Ti3MoSi2 (Cmmm) was studied in RPA@r²SCAN, where its formation energy per atom equals -0.50 eV/atom.

Pt₅Au₃ (Cmmm) was studied in r2SCAN meta-GGA, where its real part of the dielectric constant at a wavelength of 633 nm equals -16 and its ε″(633 nm) equals 20.

Ca₃MgIn₃ (C2/m) was studied in r2SCAN meta-GGA, where its bare plasma frequency ω_pl equals 3.24 eV, its RMS Fermi velocity equals 4.34 ×10⁵ m/s, its electrical resistivity times electron MFP equals 21.7 ×10⁻¹⁶ Ω m², its minimum unscreened plasma frequency equals 2.48 eV, its Drude plasma energy (maximum over directions) equals 4.27 eV and its ρλ along the most favorable axis equals 13.1 ×10⁻¹⁶ Ω m².

K2CdBiH (P21/m) was studied in r²SCAN+rVV10, where its atomic volume equals 29.3 Å³ per atom.

Within r²SCAN+rVV10 with HSE06 band edges, Li on Cd's site in Cd4TeSe3 (Pmm2) (site 1b at 0 0.5 0.04, in the growth that favours it most) is found to have a formation energy (charge 0, Fermi level at VBM) of 1.02 eV and a formation energy (charge -1, Fermi level at VBM) of 1.07 eV.

K₂Ca(TeO₃)₂ (R3̄m) was studied in r2SCAN meta-GGA, where its energy offset between the first and second valence bands equals 0.21 eV.

Within r2SCAN meta-GGA, Sc₆InAl₅ (Immm) is found to have a volume-normalized absorption cross section of a small nanosphere in water (400–700 nm) of 15 μm²/μm³ and a volume-normalized absorption cross section of a small nanosphere in water (700–1350 nm) of 3.0 μm²/μm³.

Within r2SCAN meta-GGA, SmAg2Zn (C2/c) is found to have an atomic volume of 21.4 Å³ per atom.